Computed values

Within hybrid DFT (HSE06), LiGeSbTe3 in P21/m is found to have a formation energy of -0.34 eV/atom.
RuPb2 in P4/mmm was studied in DFT (r2SCAN), where its volume equals 23.9 Å³/atom.
Within hybrid DFT (HSE06), Ca2Si3O8 in C2/m, No. 12 is found to have a shortest distance from Ca to its first shell of neighbours of 2.244 Å and a longest distance from Ca to its first shell of neighbours of 2.462 Å.
RaLaCl4 in C2/c was studied in r²SCAN+rVV10, where its volume equals 30.7 Å³/atom.
Hf2SnS4Se2 in P-3m1 (+3.6% shear strain between [0001] and [1-100]) was studied in r²SCAN+D3(BJ)-ATM, where its computed band gap equals 0.81 eV.
Zn3Al13 in Amm2, No. 38 was studied in DFT (r2SCAN), where its interband ε2 (3 eV) equals 7.9 and its interband ε2 (5 eV) equals 1.4.
C13H17N3OS in P-1, No. 2 was studied in r²SCAN+rVV10, where its volume equals 8.9 Å³/atom.
Ti6RhAs2 in P-62m, No. 189 was studied in DFT (r2SCAN), where its states at the Fermi level equals 0.78 per eV per atom.
Within DFT-LDA, Sr2BN2H in R-3m, No. 166 (remark: doubtful) is found to have a mean electron effective mass of 0.46 m_e.
ZrAuAl in F-43m, No. 216 was studied in hybrid DFT (HSE06), where its computed smallest direct gap equals 0.878 eV.
Within DFT (r2SCAN), NaCm(SO4)2 in P-1, No. 2 is found to have a mean Bader charge (Na) of 0.92 e, a mean Bader charge (Cm) of 2.31 e, a mean Bader charge (S) of 4.09 e and a mean Bader charge (O) of -1.43 e.
Within DFT (r2SCAN), a-HfSiO4 covered by HfTi (remark: a learned potential made the glass; this method failed a lab check: effective work function on HfO₂) is found to have an effective work function of 4.040 eV.
Within r²SCAN+rVV10, a CuZn(110) contact to 1L-antimonene is found to have a unrelaxed work of separation of 0.883 J/m².
Within DFT (r2SCAN), AgPS3 in C2/m is found to have a bulk over shear modulus of 2.06, a longitudinal sound speed of 2.79 km/s, a transverse sound speed of 1.51 km/s, a mean sound speed of 1.69 km/s, a Debye temperature of 179 K and a minimum lattice thermal conductivity of 0.41 W/(m K).
Within hybrid DFT (HSE06), PtAlO2 in P63/mmc, No. 194 is found to have a computed band gap with spin-orbit coupling of 0.00 eV.
Mn4Co5 in I4/mmm, No. 139 was studied in DFT (PBEsol), where its transverse speed of sound in a polycrystal equals 3.313 km/s and its elastic Debye temperature equals 492.2 K.
TiRuPtAl in I-4m2, No. 119 was studied in DFT (r2SCAN), where its computed band gap equals 0.00 eV.
Within hybrid DFT (HSE06), Ta on W's site next to interstitial H in 2H-WSe2 in P63/mmc is found to have a binding energy (positive if they attract) (Fermi level at the valence band's top) of 0.68 eV, a binding energy (positive if they attract) (Fermi level at mid-gap) of 0.68 eV, a binding energy (positive if they attract) (Fermi level at the conduction band's bottom) of 0.41 eV and a binding energy (positive if they attract) (between neutral defects) of 1.86 eV.
Experimentally, SiO2 (C2/c) has a refractive index of 1.595 (coesite, at 589 nm, mean index, natural mineral). Experimentally, SiO2 (α-quartz, P3121) has an exciton binding energy of 0.6 eV (single crystal, approximate, absorption edge minus first exciton peak). coesite (SiO2) was studied in HSE06+BSE, where its binding energy of the lowest direct exciton equals 1.012 eV and its refractive index at 589 nm with excitons equals 1.636.
FePd in P4/nmm, No. 129 was studied in DFT (r2SCAN), where its formation energy equals -0.12 eV/atom.
Pm3DyO6 in R-3 was studied in hybrid DFT (HSE06) (remark: 4f levels left out), where its computed band gap equals 5.47 eV.
Within DFT (r2SCAN), NiB in Cmcm is found to have a plasma energy (a) of 4.3 eV, a plasma energy (b) of 5.2 eV and a plasma energy (c) of 5.7 eV.
Within r²SCAN+rVV10 with HSE06 band edges, the SrMg2N2(0001)/AlGaAs2(100) [zincblende (110)] heterojunction is found to have a valence offset (film less substrate) of -0.12 eV and a conduction offset (film less substrate) of 1.07 eV.
Within Boltzmann equation in PET-MAD, on a structure that the potential relaxed and DFT didn't, with Th's mass set to 100, ThTe2 in P-3m1, No. 164 (temperature: 300, mass of: Th, mass: 100.0) is found to have a share of the lattice thermal conductivity that is tunnelling between modes at 300 K by the Boltzmann equation in a learned potential, with one element's mass changed of 0.23 %, a share of the heat-carrying phonons' scattering that is by four-phonon collisions at 300 K by the Boltzmann equation in a learned potential, with one element's mass changed of 10.8 %, a free path beyond which half of the heat is carried at 300 K by the Boltzmann equation in a learned potential, with one element's mass changed of 58.9 nm, a lattice thermal conductivity along a at 300 K by the Boltzmann equation in a learned potential, with one element's mass changed of 10.59 W/(m K), a lattice thermal conductivity along b at 300 K by the Boltzmann equation in a learned potential, with one element's mass changed of 10.59 W/(m K) and a lattice thermal conductivity along c at 300 K by the Boltzmann equation in a learned potential, with one element's mass changed of 0.56 W/(m K).
La2CoHfO6 in P21/c was studied in r²SCAN+U, where its shear modulus equals 65.5 GPa, its Young's modulus equals 173 GPa, its Poisson ratio equals 0.32, its density equals 7.65 g/cm³, its hydrostatic bulk modulus equals 158 GPa and its universal anisotropy index equals 0.17.
KNa3FeH6 in R-3m, No. 166 was studied in DFT (r2SCAN), where its energy above hull equals 38 meV/atom, its cohesive energy equals 2.27 eV/atom and its density equals 1.81 g/cm³.
Ag2Cu5 in R-3m was studied in DFT (PBEsol), where its volume equals 13.0 Å³/atom.
Measurements on ZrO2 (tetragonal, P42/nmc) find a refractive index of 2.05 (film, visible region, approximate). Within G0W0+BSE, t-ZrO2 (+1% biaxial strain in the (100) plane) is found to have a binding energy of the lowest direct exciton of 0.372 eV, an energy of the lowest bright exciton of 5.383 eV and a refractive index at 589 nm with excitons of 2.339.
Within r²SCAN+U, CaBi2FeO6 in R3, No. 146 is found to have an electron density of states mass of 12 m_e, an effective density of conduction states at 300 K of 1e+21 per cm³, a distance to the next conduction band of its spin of 1.75 eV, a hole mass of 8.5 m_e, a hole density of states mass of 12 m_e and an effective density of valence states at 300 K of 1e+21 per cm³.
Cu12Zn3Ge in P4/mmm, No. 123 was studied in DFT (r2SCAN), where its mean Bader charge (Cu) equals -0.05 e, its mean Bader charge (Zn) equals 0.23 e and its mean Bader charge (Ge) equals -0.10 e.
Within DFT (r2SCAN), a (105) slab of Rh5CdGa4 in P4/mmm, No. 123 is found to have a surface energy of 1.55 J/m2.
Within HSE06+D3, SOF2 in P21/c, No. 14 is found to have a computed least direct gap of 7.16 eV, a density of 2.14 g/cm³ and an energy above competing phases of -30 meV/atom.